## BaNiIr2 (space group R-3m)
r2SCAN meta-GGA results
energy above hull: 102 meV/atom
cohesive energy: 5.40 eV/atom
states at Fermi level: 0.59 per eV per atom
unenhanced Sommerfeld coefficient: 5.56 mJ/(mol K²)
density: 10.5 g/cm³
formation energy with spin-orbit coupling: -0.175 eV/atom

## Ti3CuN (space group Pm-3m)
r2SCAN meta-GGA results
energy above hull: 47 meV/atom
cohesive energy: 5.44 eV/atom
states at Fermi level: 0.60 per eV per atom
unenhanced Sommerfeld coefficient: 7.00 mJ/(mol K²)
density: 5.49 g/cm³

## orthorhombic CuPd4Sc (space group Cmmm)
r2SCAN meta-GGA results
energy above hull: 59 meV/atom
cohesive energy: 4.61 eV/atom
states at Fermi level: 0.31 per eV per atom
unenhanced Sommerfeld coefficient: 4.38 mJ/(mol K²)
density: 9.88 g/cm³

## tetragonal Nb3Ru4Zn (space group I4/mmm)
r2SCAN meta-GGA results
energy above hull: 0.0 meV/atom
cohesive energy: 6.11 eV/atom
states at Fermi level: 0.43 per eV per atom
unenhanced Sommerfeld coefficient: 8.08 mJ/(mol K²)
density: 10.27 g/cm³

## triclinic Co3Ni2O8 (space group P-1)
r2SCAN+U results
energy above hull: 99 meV/atom
states at Fermi level: 0.07 per eV per atom
unenhanced Sommerfeld coefficient: 2.2 mJ/(mol K²)
density: 5.74 g/cm³

## trigonal CMg2NZr4 (space group P-3m1)
r2SCAN meta-GGA results
energy above hull: 54 meV/atom
cohesive energy: 5.58 eV/atom
states at Fermi level: 0.60 per eV per atom
unenhanced Sommerfeld coefficient: 11.36 mJ/(mol K²)
density: 4.89 g/cm³

## trigonal Ag6AlY2 (space group P-3m1)
r2SCAN meta-GGA results
energy above hull: 66 meV/atom
cohesive energy: 3.46 eV/atom
states at Fermi level: 0.42 per eV per atom
unenhanced Sommerfeld coefficient: 8.91 mJ/(mol K²)
density: 7.80 g/cm³

## triclinic Ag6Au3Pd2 (space group P-1)
r2SCAN meta-GGA results
energy above hull: 9 meV/atom
cohesive energy: 3.34 eV/atom
states at Fermi level: 0.28 per eV per atom
unenhanced Sommerfeld coefficient: 7.3 mJ/(mol K²)
density: 13.01 g/cm³
formation energy with spin-orbit coupling: -0.095 eV/atom

## cubic CaInMgZn (space group F-43m)
r2SCAN meta-GGA results
energy above hull: 80 meV/atom
cohesive energy: 2.21 eV/atom
states at Fermi level: 0.26 per eV per atom
unenhanced Sommerfeld coefficient: 2.48 mJ/(mol K²)
density: 4.48 g/cm³

## rhombohedral CoGa4Ni2Sc (space group R-3m)
r2SCAN meta-GGA results
energy above hull: 104 meV/atom
cohesive energy: 4.07 eV/atom
states at Fermi level: 0.37 per eV per atom
unenhanced Sommerfeld coefficient: 7.04 mJ/(mol K²)
density: 7.34 g/cm³

## monoclinic CuTe2V (space group P21/m)
r2SCAN meta-GGA results
energy above hull: 6 meV/atom
cohesive energy: 3.68 eV/atom
states at Fermi level: 0.14 per eV per atom
unenhanced Sommerfeld coefficient: 1.32 mJ/(mol K²)
density: 6.66 g/cm³
formation energy with spin-orbit coupling: -0.401 eV/atom

## rhombohedral ordered Sr0.75Ca0.25Al2 (space group R3m)
r2SCAN meta-GGA results
energy above hull: 19 meV/atom
cohesive energy: 3.31 eV/atom
states at Fermi level: 0.45 per eV per atom
unenhanced Sommerfeld coefficient: 3.21 mJ/(mol K²)
density: 3.13 g/cm³

## monoclinic Au3Nb2Pd4 (space group C2/m)
r2SCAN meta-GGA results
energy above hull: 16 meV/atom
cohesive energy: 4.72 eV/atom
states at Fermi level: 0.34 per eV per atom
unenhanced Sommerfeld coefficient: 7.20 mJ/(mol K²)
density: 13.81 g/cm³
formation energy with spin-orbit coupling: -0.344 eV/atom

## tetragonal dihafnium nitride (Hf2N) (space group P42/mnm)
r2SCAN meta-GGA results
energy above hull: 13 meV/atom
cohesive energy: 7.19 eV/atom
states at Fermi level: 0.40 per eV per atom
unenhanced Sommerfeld coefficient: 2.85 mJ/(mol K²)
density: 13.37 g/cm³
formation energy with spin-orbit coupling: -1.349 eV/atom

## monoclinic NiRa2Sb2 (space group C2/m)
r2SCAN+rVV10 results
energy above hull: 110 meV/atom
cohesive energy: 3.55 eV/atom
states at Fermi level: 0.66 per eV per atom
unenhanced Sommerfeld coefficient: 7.85 mJ/(mol K²)
density: 7.30 g/cm³
formation energy with spin-orbit coupling: -0.787 eV/atom

## orthorhombic AlGa2Hf3NiRh2 (space group Amm2)
r2SCAN meta-GGA results
energy above hull: 22 meV/atom
cohesive energy: 5.70 eV/atom
states at Fermi level: 0.53 per eV per atom
unenhanced Sommerfeld coefficient: 11.34 mJ/(mol K²)
density: 11.02 g/cm³
formation energy with spin-orbit coupling: -0.824 eV/atom

## hexagonal InN3Ti4 (space group P63/mmc)
r2SCAN meta-GGA results
energy above hull: 0.0 meV/atom
cohesive energy: 6.03 eV/atom
states at Fermi level: 0.23 per eV per atom
unenhanced Sommerfeld coefficient: 4.32 mJ/(mol K²)
density: 6.12 g/cm³

## monoclinic BrNbS3 (space group C2/m)
r2SCAN+rVV10 results
energy above hull: 39 meV/atom
cohesive energy: 4.35 eV/atom
states at Fermi level: 0.31 per eV per atom
unenhanced Sommerfeld coefficient: 3.70 mJ/(mol K²)
density: 4.08 g/cm³

## tetragonal Ac4P5Th (space group I4/m)
r2SCAN+rVV10 results
energy above hull: 9 meV/atom
cohesive energy: 5.68 eV/atom
states at Fermi level: 0.23 per eV per atom
unenhanced Sommerfeld coefficient: 5.3 mJ/(mol K²)
density: 7.26 g/cm³
formation energy with spin-orbit coupling: -1.738 eV/atom

## CaLa5P6 (space group C2/m)
r2SCAN+rVV10 results
energy above hull: 66 meV/atom
cohesive energy: 5.38 eV/atom
states at Fermi level: 0.62 per eV per atom
unenhanced Sommerfeld coefficient: 17.4 mJ/(mol K²)
density: 4.66 g/cm³

## Y3IrGa3Sn2 (space group P-62m)
r2SCAN meta-GGA results
energy above hull: 27 meV/atom
cohesive energy: 4.62 eV/atom
states at Fermi level: 0.22 per eV per atom
unenhanced Sommerfeld coefficient: 4.77 mJ/(mol K²)
density: 7.67 g/cm³
formation energy with spin-orbit coupling: -0.785 eV/atom

## orthorhombic B5Rh3W2 (space group Imm2)
r2SCAN meta-GGA results
energy above hull: 61 meV/atom
cohesive energy: 6.67 eV/atom
states at Fermi level: 0.36 per eV per atom
unenhanced Sommerfeld coefficient: 8.4 mJ/(mol K²)
density: 11.53 g/cm³
formation energy with spin-orbit coupling: -0.342 eV/atom

## CrNi7 (space group Fm-3m)
r2SCAN meta-GGA results
energy above hull: 37 meV/atom
cohesive energy: 4.47 eV/atom
states at Fermi level: 1.26 per eV per atom
unenhanced Sommerfeld coefficient: 23.76 mJ/(mol K²)
density: 8.89 g/cm³

## Ca2IrPtN (space group P4/mmm)
r2SCAN meta-GGA results
energy above hull: 70 meV/atom
cohesive energy: 5.14 eV/atom
states at Fermi level: 0.28 per eV per atom
unenhanced Sommerfeld coefficient: 3.25 mJ/(mol K²)
density: 8.62 g/cm³
formation energy with spin-orbit coupling: -0.748 eV/atom

## La2SnTe (space group C2/c)
r2SCAN+rVV10 results
energy above hull: 11 meV/atom
cohesive energy: 5.04 eV/atom
states at Fermi level: 0.17 per eV per atom
unenhanced Sommerfeld coefficient: 1.64 mJ/(mol K²)
density: 6.24 g/cm³
formation energy with spin-orbit coupling: -1.431 eV/atom

## orthorhombic Al6Rh5 (space group Immm)
r2SCAN meta-GGA results
energy above hull: 24 meV/atom
cohesive energy: 5.50 eV/atom
states at Fermi level: 0.29 per eV per atom
unenhanced Sommerfeld coefficient: 7.6 mJ/(mol K²)
density: 7.25 g/cm³

## tetragonal Al2Rb2SiSn (space group P4mm)
r2SCAN meta-GGA results
energy above hull: 46 meV/atom
cohesive energy: 2.90 eV/atom
states at Fermi level: 0.16 per eV per atom
unenhanced Sommerfeld coefficient: 2.22 mJ/(mol K²)
density: 3.48 g/cm³
formation energy with spin-orbit coupling: -0.137 eV/atom

## tetragonal La4PdRh2 (space group I-42d)
r2SCAN meta-GGA results
energy above hull: 0.0 meV/atom
cohesive energy: 5.14 eV/atom
states at Fermi level: 0.21 per eV per atom
unenhanced Sommerfeld coefficient: 3.50 mJ/(mol K²)
density: 7.74 g/cm³

## tetragonal La2O2Sb2TiZn (space group P-4m2)
r2SCAN meta-GGA results
energy above hull: 95 meV/atom
cohesive energy: 5.07 eV/atom
states at Fermi level: 0.42 per eV per atom
unenhanced Sommerfeld coefficient: 7.84 mJ/(mol K²)
density: 6.37 g/cm³
formation energy with spin-orbit coupling: -1.971 eV/atom

## triclinic InNiS3Zr (space group P-1)
r2SCAN meta-GGA results
energy above hull: 80 meV/atom
cohesive energy: 4.69 eV/atom
states at Fermi level: 0.20 per eV per atom
unenhanced Sommerfeld coefficient: 2.82 mJ/(mol K²)
density: 4.80 g/cm³

## rhombohedral Co8PtZr3 (space group R3m)
r2SCAN meta-GGA results
energy above hull: 68 meV/atom
cohesive energy: 5.34 eV/atom
states at Fermi level: 0.79 per eV per atom
unenhanced Sommerfeld coefficient: 22.4 mJ/(mol K²)
density: 9.59 g/cm³
formation energy with spin-orbit coupling: -0.289 eV/atom

## monoclinic Ag2Au4La3 (space group C2/m)
r2SCAN meta-GGA results
energy above hull: 8 meV/atom
cohesive energy: 4.18 eV/atom
states at Fermi level: 0.76 per eV per atom
unenhanced Sommerfeld coefficient: 16.20 mJ/(mol K²)
density: 10.76 g/cm³
formation energy with spin-orbit coupling: -0.724 eV/atom